* LaIrZn [P-6m2]: PET-OMAD-S (machine-learned potential) lowest q = 0 optical phonon frequency ν_opt (minus sign if imaginary) 66.30 1/cm
* palladium sulfide Pd₃S [Cmcm, no. 63], +2% biaxial strain parallel to (010): r2SCAN volume per atom 16 A^3/atom
* ZnSnO2 [C2/m]: the study of doping limits (r2SCAN, against HSE06's band edges) E_pin(p-type) − E_VBM 0.69 eV
* V-W compound VW₃ [Fm3̄m, no. 225], (111) facet, W termination above W and W: r2SCAN electron work function 4.2 eV